DFT results

Crystal; Symmetry; Theory; Computed band gap Eg [eV]; lab value
ZnInGaO4 (indium gallium zinc oxide); #160; DD-RSH-CAM with spin-orbit coupling; 4.39; ZnInGaO4 (phase not stated): band gap 3.4 eV
ordered Hf0.5Zr1.5NiGa3; #160; DFT-PBEsol; 0.00; -
CoAgPO4; #2; DFT-HSE06; 3.49; -
Li2KAsSe4; #121; DFT-HSE06; 1.79; -